DFT results

Formula; Space group; System; Functional; Result; experiment
CaGd2Te4; C2/m; -; r2SCAN+rVV10; net magnetization 0.0 μ_B/atom; -
ScCu2P2; P-3m1; -; r2SCAN; "bare Drude plasma energy 5.00 eV; lowest of the three principal unscreened plasma energies 4.87 eV; position of the lowest plasmon resonance 18.34 eV; solar absorptance of an opaque sample 52 %; light transmittance τ_v of a 10 nm layer 44 %; width of the photon-energy range with hyperbolic dispersion 0.00 eV"; -
P63/mmc carbon(0001) on a R-3m KNdS2(10-14) substrate; -; -; r2SCAN+rVV10; "minimum distance across the interface d_min 3.39 Å; interface dipole potential -0.354 eV"; -
La3PtGa3; C2/m; -; r2SCAN; "bare plasma frequency ω_pl 2.11 eV; rms electron group velocity at E_F 2.44 ×10⁵ m/s; figure of merit ρ_0λ 29.7 ×10⁻¹⁶ Ω m²; ω_p,min 1.80 eV; maximum plasma frequency 2.25 eV; product of resistivity and electron mean free path along the most favourable axis 26.4 ×10⁻¹⁶ Ω m²"; -
α-elemental tin; Fd-3m; -; RPBE; bulk modulus K 32 GPa; bulk modulus 42.5 GPa (semiconducting form)
NiSbBO5; C2/c; -; r2SCAN+U shifted to the HSE06 gap; "long-wavelength refractive index 1.90; electronic dielectric constant 3.61; real part of the complex refractive index at 589 nm 1.93; optical birefringence (λ → ∞) 0.080; birefringence at 589 nm 0.089; Abbe coefficient 40"; -
MgSc3Co2; P4/mmm; -; WC; net magnetization 0.1 μ_B/atom; -
KxAg1−xNbO3 (x = 0.5)/KTaxNb1−xO3 (x = 0.5) interface, strained to K0.5Ag0.5NbO3 (001); -; -; a dielectric-dependent hybrid + spin-orbit coupling; "VBM of K0.5Ag0.5NbO3 relative to KTa0.5Nb0.5O3 0.377 eV; calculated band gap of K0.5Ag0.5NbO3 2.731 eV; calculated band gap of KTa0.5Nb0.5O3 3.329 eV"; -
Hf2Rh3IrZn2; Pn-3m; -; r2SCAN; formation energy per atom -0.9 eV/atom; -
FeSi2O6; C2/c; -; HSE06; maximum magnitude of the atomic-sphere moment μ(Fe) 3.34 Bohr magnetons; -
Mg3Cd3Se5Te; P3m1; -2.4% strain applied along the [0001] axis; PBEsol; "strain energy per atom 2.427 meV atom⁻¹; tension-positive uniaxial stress -1.111 GPa"; -
Ni2PdO4; Cmmm; -; r2SCAN+U; "principal component of the electric field gradient at the nickel site 1.24 ×10²¹ V/m²; nickel electric field gradient (EFG) asymmetry parameter 0.31; absolute value of eQV_zz/h at the nickel nucleus 4.84 MHz; highest nuclear quadrupole resonance frequency of nickel 2.46 MHz"; -